Computed values

Q: What does PBE give for tetragonal HfTi2Mo2 intermetallic [I4/mmm]?
A: The net magnetization is 0.0 μ_B/atom.